DFT results

Ba2GeTe2F2 (space group P-4m2) / r2SCAN and r2SCAN+rVV10 (remark: signs depend on the cell's orientation) / electrons' part of the Pockels coefficient (r13): 0.05 pm/V / electrons' part of the Pockels coefficient (r51): 0.07 pm/V
Sm3WO6(BO3) (space group No. 173) / r2SCAN (remark: signs depend on the cell's orientation) / electrons' part of the Pockels coefficient (r33): 0.28 pm/V / electrons' part of the Pockels coefficient (r41): 0.00 pm/V / electrons' part of the Pockels coefficient (r51): -0.07 pm/V / electrons' part of the Pockels coefficient (r13): -0.07 pm/V
Zn3Ga2Se6 (space group No. 146) / r2SCAN (remark: signs depend on the cell's orientation) / electrons' part of the Pockels coefficient (r33): -3.60 pm/V / electrons' part of the Pockels coefficient (r51): 1.06 pm/V / electrons' part of the Pockels coefficient (r13): 1.10 pm/V / electrons' part of the Pockels coefficient (r11): -0.50 pm/V / electrons' part of the Pockels coefficient (r41): 0.00 pm/V / electrons' part of the Pockels coefficient (r22): -0.01 pm/V
CrN2 (space group No. 187) / r2SCAN (remark: signs depend on the cell's orientation) / electrons' part of the Pockels coefficient (r22): 0.47 pm/V
Ba5OSe4 (space group No. 79) / r2SCAN and r2SCAN+rVV10 (remark: signs depend on the cell's orientation) / electrons' part of the Pockels coefficient (r51): 0.08 pm/V / electrons' part of the Pockels coefficient (r33): -1.31 pm/V / electrons' part of the Pockels coefficient (r13): 0.08 pm/V / electrons' part of the Pockels coefficient (r41): 0.00 pm/V
CaBiO3 (space group No. 146) / r2SCAN (remark: signs depend on the cell's orientation) / electrons' part of the Pockels coefficient (r33): -2.28 pm/V / electrons' part of the Pockels coefficient (r13): 0.34 pm/V / electrons' part of the Pockels coefficient (r51): 0.33 pm/V / electrons' part of the Pockels coefficient (r22): 0.58 pm/V / electrons' part of the Pockels coefficient (r11): 0.78 pm/V / electrons' part of the Pockels coefficient (r41): 0.00 pm/V
Ag2SO4 (space group No. 121) / r2SCAN (remark: signs depend on the cell's orientation) / electrons' part of the Pockels coefficient (r63): -0.22 pm/V / electrons' part of the Pockels coefficient (r41): -0.22 pm/V
ordered CuIn0.5Al0.5SeS (space group No. 1) / r2SCAN (remark: signs depend on the cell's orientation) / electrons' part of the Pockels coefficient (r41): 0.40 pm/V / electrons' part of the Pockels coefficient (r52): 0.39 pm/V / electrons' part of the Pockels coefficient (r63): 0.40 pm/V / electrons' part of the Pockels coefficient (r51): -1.40 pm/V / electrons' part of the Pockels coefficient (r11): -1.17 pm/V / electrons' part of the Pockels coefficient (r13): -1.39 pm/V
GeS (space group No. 44) / r2SCAN and r2SCAN+rVV10 (remark: signs depend on the cell's orientation) / electrons' part of the Pockels coefficient (r23): 0.88 pm/V / electrons' part of the Pockels coefficient (r33): -2.62 pm/V / electrons' part of the Pockels coefficient (r51): -0.30 pm/V / electrons' part of the Pockels coefficient (r13): -0.30 pm/V / electrons' part of the Pockels coefficient (r42): 0.67 pm/V
AsS5F (space group No. 1) / r2SCAN and r2SCAN+rVV10 (remark: signs depend on the cell's orientation) / electrons' part of the Pockels coefficient (r31): -2.80 pm/V / electrons' part of the Pockels coefficient (r53): -1.89 pm/V / electrons' part of the Pockels coefficient (r51): -1.60 pm/V / electrons' part of the Pockels coefficient (r33): -0.51 pm/V / electrons' part of the Pockels coefficient (r32): -0.63 pm/V / electrons' part of the Pockels coefficient (r13): -1.03 pm/V
W2MoTe6 (space group P-6m2) / r2SCAN and r2SCAN+rVV10 (remark: signs depend on the cell's orientation) / electrons' part of the Pockels coefficient (r22): 0.29 pm/V
Ba4As2O (space group I4mm) / r2SCAN and r2SCAN+rVV10 (remark: signs depend on the cell's orientation) / electrons' part of the Pockels coefficient (r51): 1.30 pm/V / electrons' part of the Pockels coefficient (r33): -2.24 pm/V / electrons' part of the Pockels coefficient (r13): 1.25 pm/V